First-principles data

crystal, symmetry, method, "near-Fermi-level density of states (DOS, window half-width ≈ 0.2 eV) [states/eV per atom]"
Hf₂WSe₂Te₄, P3m1, LDA, 0.278